Simulation summary

## AgFeV2O7 (silver iron vanadium oxide) (P-1), temp. 300 K
r2SCAN+U results
lattice thermal conductivity within one 100 nm grain (a): 1.6 W/(m K)
lattice thermal conductivity within one 100 nm grain (b): 1.5 W/(m K)
lattice thermal conductivity within one 100 nm grain (c): 1.6 W/(m K)